Calculated properties

PbCdSiS4 (Fdd2), temperature: 300 by r2SCAN+rVV10 -> maximum directional lattice thermal conductivity at 300 K from the Boltzmann transport equation with r2SCAN 0.51 W m-1 K-1, average lattice thermal conductivity κL at 300 K without isotope scattering (Boltzmann transport equation, r2SCAN) 0.46 W m-1 K-1, r2SCAN BTE 4ph share of heat-carrying phonon scattering at T = 300 K 23.8 %, phonon mean free path at 50% cumulative lattice thermal conductivity at 300 K (BTE, r2SCAN) 40.3 nm, a-axis lattice thermal conductivity at 300 K (r2SCAN, phonon BTE) 0.44 W m-1 K-1, κ_lat,b (300 K, BTE, r2SCAN) 0.44 W m-1 K-1